First-principles data

Compound, Symmetry, Theory, Result
V3AlC2, P63/mmc, r²SCAN+rVV10, conventional cell volume (Z = 2) 129.7 Å³
NbWS2Te2, Cm, rev-vdW-DF2, conventional cell volume 261.7 Å³; number of atoms in the cell 12; volume per atom 21.81 Å³
Y2O3, R-3c, MACE-MPA-0+D3(BJ) (machine-learned potential), conventional cell volume (hexagonal axes) 440.1 Å³; number of formula units Z 6
chalcopyrite CuGaS2, -, r²SCAN+rVV10, conventional cell volume 293.9 Å³; number of atoms in the cell 16
C16H13CuIN2P, P-1, r²SCAN+rVV10, conventional cell volume 756.8 Å³; number of atoms in the cell 68
SnIrSe, P21/c, r2SCAN, conventional cell volume (Z = 4) 244.6 Å³
wolframite-type InVO4, -, r2SCAN, conventional cell volume 132.3 Å³; number of atoms in the cell 12
ScRuB2, Pnma, r2SCAN, conventional cell volume (Z = 4) 179.0 Å³; volume per atom 11.19 Å³
antiperovskite Cu3PdN, -, WC, conventional cell volume 56.03 Å³; number of formula units Z 1
TiWN2, R-3m, PBEsol, conventional cell volume (hexagonal axes) 115.6 Å³; number of formula units Z 3
NbOCl3, P42/mnm, rev-vdW-DF2, conventional cell volume 453.3 Å³; number of atoms in the cell 20; volume per atom 22.67 Å³
scheelite-type ScVO4, I41/a, r2SCAN, conventional cell volume (Z = 4) 251.6 Å³
GaAlSb2, R3m, PET-OMAD-S (machine-learned potential), conventional cell volume (hexagonal axes) 346.0 Å³; number of formula units Z 3
SrMg17Zn18Se18S18, P3m1, r²SCANh, conventional cell volume (Z = 1) 1660 Å³
La4ThN5, I4/m, r2SCAN, conventional cell volume 366.4 Å³; number of formula units Z 2
KInF3, R-3, SevenNet-l3i5 (machine-learned potential), "conventional cell volume (hexagonal axes, Z = 6) 584.2 Å³"
SnGeSSe3, Pm, PET-MAD-S 1.6+D3(BJ) (machine-learned potential), conventional cell volume 283.7 Å³; number of formula units Z 2; volume per atom 23.64 Å³
ScPb2TaO6, P4/mmm, MACE-MPA-0+D3(BJ) (machine-learned potential), conventional cell volume 136.1 Å³; number of atoms in the cell 10
LaY2, P-6m2, PBEsol, conventional cell volume 194.3 Å³; number of atoms in the cell 6
Sn2Ge3S5, Immm, PET-OMAD-S (machine-learned potential), conventional cell volume 417.2 Å³; number of formula units Z 2; volume per atom 20.86 Å³
Tl2Pd5Se4S2, C2/m, r2SCAN, conventional cell volume (26 atoms) 542.9 Å³
Fr4SeS5, Cm, PBEsol, conventional cell volume 698.8 Å³; number of atoms in the cell 20; volume per atom 34.94 Å³
face-centered cubic Pt, -, PBEsol, conventional cell volume 60.08 Å³; number of atoms in the cell 4; volume per atom 15.02 Å³
r-TiAl2, -, PBEsol, conventional cell volume 373.4 Å³; number of formula units Z 8; volume per atom 15.56 Å³